crystal  space group  case  functional  wave-like tunneling fraction of the lattice thermal conductivity at 300 K from the Boltzmann transport equation in r2SCAN with the mass of one element altered [%]  four-phonon contribution to the total scattering rate of heat-carrying phonons at 300 K with one element's mass modified (BTE, r2SCAN) [%]  Λ50 at 300 K (phonon BTE, r2SCAN, mass of one element changed) [nm]  κph,a (300 K, r2SCAN BTE, modified mass for one atomic species) [W/(m K)]  κL along b at 300 K (r2SCAN, phonon BTE, modified mass for one element) [W/(m K)]  c-axis lattice thermal conductivity at 300 K from the Boltzmann transport equation in r2SCAN with the atomic mass of one element altered [W/(m K)]
CdCu₂SiTe₃S  Cm, no. 8  temperature: 300, mass of: Te, mass: 79.0  Boltzmann equation in r2SCAN, with Te's mass set to 79  2.31  12.7  186.8  3.98  3.62  3.61
Ga₂ZnGeN₄  Pmn2₁, no. 31  temperature: 300, grain: 20, mass of: Ga, mass: 28.1  Boltzmann equation in r2SCAN, with Ga's mass set to 28.1  0.23  2.9  698.7  72.70  67.06  77.97